Simulation summary

r2SCAN predicts that orthorhombic Al10Co2Sc (space group Cmcm) has a Fermi-level DOS projected onto Sc 3d orbitals (per eV per Sc atom) of 0.95, a Fermi-level DOS projected onto Co 3d orbitals (per eV per Co atom) of 0.45 and a Fermi-level DOS projected onto Al 3p orbitals (per eV per Al atom) of 0.16. r2SCAN gives orthorhombic PdMg4Sr (space group Pmma) a Fermi-level DOS projected onto Sr 4d orbitals (per eV per Sr atom) of 0.96 and a Fermi-level DOS projected onto Pd 4d orbitals (per eV per Pd atom) of 0.10. r2SCAN gives HfZrTiNi2Pd2As4 (space group Pm) a Fermi-level DOS projected onto Hf 5d orbitals (per eV per Hf atom) of 0.14, a Fermi-level DOS projected onto Zr 4d orbitals (per eV per Zr atom) of 0.15, a Fermi-level DOS projected onto Ti 3d orbitals (per eV per Ti atom) of 0.32, a Fermi-level DOS projected onto Ni 3d orbitals (per eV per Ni atom) of 0.15, a Fermi-level DOS projected onto Pd 4d orbitals (per eV per Pd atom) of 0.055 and a Fermi-level DOS projected onto As 4s orbitals (per eV per As atom) of 0.004. r2SCAN predicts that tetragonal AgNiZr (space group P4/nmm) has a Fermi-level DOS projected onto Zr 4d orbitals (per eV per Zr atom) of 0.49, a Fermi-level DOS projected onto Ni 3d orbitals (per eV per Ni atom) of 0.23 and a Fermi-level DOS projected onto Ag 4d orbitals (per eV per Ag atom) of 0.023.